First-principles data

[PBEsol+DMFT] TiVGe in P4/nmm, shear strain of +3.6% between the [001] and [110] directions: largest lasting moment of a d shell in the paramagnet = 0.168 μB, largest instantaneous moment of a d shell = 1.849 μB, mass enhancement of the quasiparticles = 1.242
[PBEsol+DMFT] germanium in P-3m1, Mo_Ge, 1/36 substitution: largest lasting moment of a d shell in the paramagnet = 2.005 μB, largest instantaneous moment of a d shell = 2.515 μB